Calculated properties

compound & space group & method & result \\
\hline
Rb₂LiSb & Cmcm, orthorhombic & SevenNet-0+D3(BJ) (machine-learned potential) & cell volume (16 atoms) 612.2 Å³; volume per atom 38.26 Å³ \\
ScCr₂B₆ & P6/mmm, hexagonal & SevenNet-l3i5 (machine-learned potential) & cell volume (Z = 2) 148.7 Å³; volume per atom 8.261 Å³ \\